Computed values

At the r2SCAN level, cubic Co3CdN in Pm-3m, No. 221 shows a unit cell volume (Z = 1) of 55.80 Å³.